Simulation summary

We ran r2SCAN meta-GGA on Sc$_{2}$CrC$_{2}$ in C2/m, #12 and found that its unit cell volume is 271.0 Å³, its number of formula units Z is 4 and its volume per atom is 13.55 Å³. We ran r2SCAN+U on CuCo$_{2}$O$_{4}$ (copper cobaltite) in I4$_{1}$/amd, #141 and found that its volume of the conventional unit cell (Z = 4) is 257.0 Å³.